Compound	Space group	Theory	Result
Fe₂Se	Cmcm	r²SCAN+SOC	mL(Se) with spins along the a direction -0.006 Bohr magnetons
RhV₂Ge	P2₁/m	r²SCAN+SOC	m_orb(Rh) for M ∥ b 0.010 Bohr magnetons
VPtO₄	I4₁md	r²SCAN+SOC	orbital magnetic moment of vanadium with spins along [0 −0.55 1] -0.036 Bohr magnetons; orbital magnetic moment of vanadium with spins along [0 1 0.59] -0.033 Bohr magnetons
VOF (vanadium(III) oxyfluoride)	P2₁/c	r²SCAN+SOC	m_orb(V) for M ∥ b -0.030 Bohr magnetons
Ni₁₀ZrLa	Pmmm	r²SCAN+SOC	mL(La) with spins along the a direction -0.003 Bohr magnetons; mL(Zr) with spins along the a direction -0.003 Bohr magnetons
PdCo₄Hf	F-43m	r²SCAN+SOC	mL(Hf) with spins along the a direction -0.024 Bohr magnetons; mL(Co) with spins along the a direction 0.091 Bohr magnetons; mL(Pd) with spins along the a direction 0.013 Bohr magnetons
In₅MnSc	P4/mmm	r²SCAN+SOC	local orbital moment on Sc for spin quantisation along the c axis -0.005 Bohr magnetons
BiRu2O6	P-31m	r²SCAN+SOC	O orbital moment for magnetization along [1 −1 0] 0.004 Bohr magnetons
Ir₆MnMo	P4/mmm	r²SCAN+SOC	local orbital moment on Mn for spin quantisation along the c axis 0.093 Bohr magnetons; Mn orbital moment for magnetization along [110] 0.056 Bohr magnetons
Au₂MnZr₆	P-62m	r²SCAN+SOC	local orbital moment on Au for spin quantisation along the c axis 0.007 Bohr magnetons; mL(Au) with spins along the a direction 0.005 Bohr magnetons
Pt₉Pd₂Mn	P4/mmm	r²SCAN+SOC	local orbital moment on Pd for spin quantisation along the c axis -0.007 Bohr magnetons; mL(Pd) with spins along the a direction -0.001 Bohr magnetons
Zn₅Co₂La	Immm	r²SCAN+SOC	mL(Co) with spins along the a direction 0.070 Bohr magnetons; local orbital moment on Co for spin quantisation along the c axis 0.073 Bohr magnetons
Sn₂Ga₃FeY₃	P-62m	r²SCAN+SOC	local orbital moment on Fe for spin quantisation along the c axis 0.056 Bohr magnetons; m_orb(Y) for M ∥ b -0.001 Bohr magnetons
CrAg₂F₇	C2/c	r²SCAN+SOC	orbital magnetic moment of silver with spins along [1 0 0.31] 0.028 Bohr magnetons; orbital magnetic moment of chromium with spins along [1 0 0.31] -0.031 Bohr magnetons; m_orb(Ag) for M ∥ b 0.090 Bohr magnetons; m_orb(Cr) for M ∥ b -0.028 Bohr magnetons
CoMoV₂	P4/mmm	r²SCAN+SOC	local orbital moment on V for spin quantisation along the c axis 0.011 Bohr magnetons; local orbital moment on Co for spin quantisation along the c axis 0.049 Bohr magnetons; mL(V) with spins along the a direction 0.009 Bohr magnetons; mL(Co) with spins along the a direction 0.048 Bohr magnetons
Ir₂MnY₂	Immm	r²SCAN+SOC	local orbital moment on Mn for spin quantisation along the c axis 0.040 Bohr magnetons; local orbital moment on Ir for spin quantisation along the c axis 0.003 Bohr magnetons
Pt₆NiMo	P4/mmm	r²SCAN+SOC	local orbital moment on Ni for spin quantisation along the c axis 0.065 Bohr magnetons; m_orb(Ni) for M ∥ b 0.044 Bohr magnetons
GaZnCo	Pmmm	r²SCAN+SOC	local orbital moment on Co for spin quantisation along the c axis 0.049 Bohr magnetons; mL(Co) with spins along the a direction 0.044 Bohr magnetons
Mn₃Sc₃Ge₂Si	P-62m	r²SCAN+SOC	local orbital moment on Sc for spin quantisation along the c axis -0.001 Bohr magnetons
TiCrRh6	P4/mmm	r²SCAN+SOC	local orbital moment on Ti for spin quantisation along the c axis -0.005 Bohr magnetons; mL(Ti) with spins along the a direction -0.006 Bohr magnetons
Zr6CrIn2	P-62m	r²SCAN+SOC	mL(Cr) with spins along the a direction -0.032 Bohr magnetons; Cr orbital moment for magnetization along [120] -0.031 Bohr magnetons
CoNiPdPt	I-4m2	r²SCAN+SOC	local orbital moment on Co for spin quantisation along the c axis 0.079 Bohr magnetons; mL(Co) with spins along the a direction 0.076 Bohr magnetons
GaPt₉Cr₂	P4/mmm	r²SCAN+SOC	local orbital moment on Cr for spin quantisation along the c axis 0.127 Bohr magnetons; local orbital moment on Ga for spin quantisation along the c axis 0.002 Bohr magnetons; mL(Cr) with spins along the a direction 0.140 Bohr magnetons; mL(Ga) with spins along the a direction 0.003 Bohr magnetons
RhRuCr₂	Cm	r²SCAN+SOC	m_orb(Ru) for M ∥ b 0.001 Bohr magnetons; m_orb(Rh) for M ∥ b 0.002 Bohr magnetons